Computed values

Crystal, Space group, Method, Cell volume [Å³], Number of formula units Z
Cu2InS3, Cm, PET-OMat-S (machine-learned potential), 243.6, 2